r²SCAN run on SrEuZn2O2S2 (P3m1) finished: plasma energy ħω_p = 0.84 eV, rms electron group velocity at E_F = 1.88 ×10⁵ m/s, product of electrical resistivity ρ and carrier mean free path λ = 259 ×10⁻¹⁶ Ω m², lowest plasma frequency ω_p = 0.44 eV, max. plasma freq. = 0.98 eV, ρλ product along the best axis = 186 ×10⁻¹⁶ Ω m²
r²SCAN run on LaRuZnGa2 (P4/mmm) finished: plasma energy ħω_p = 3.37 eV, rms electron group velocity at E_F = 4.10 ×10⁵ m/s, product of electrical resistivity ρ and carrier mean free path λ = 19.5 ×10⁻¹⁶ Ω m², lowest plasma frequency ω_p = 3.20 eV, max. plasma freq. = 3.45 eV, ρλ product along the best axis = 18.9 ×10⁻¹⁶ Ω m²